First-principles data

Hf₄Mn₂In₅ in P2/m was studied in r²SCAN, where its magnetization equals 0.23 T and its degree of spin polarisation at the Fermi energy equals -16 %.
MnFe₃Al₂ in Cmmm was studied in r²SCAN, where its magnetization equals 1.57 T and its degree of spin polarisation at the Fermi energy equals -18 %.
LiMnPaO₅ in C2/c was studied in r2SCAN+U, where its magnetization equals 0.41 T.
RbBa₂TeO₆ in P2₁/c was studied in r²SCAN, where its magnetization equals 0.066 T and its degree of spin polarisation at the Fermi energy equals -100 %.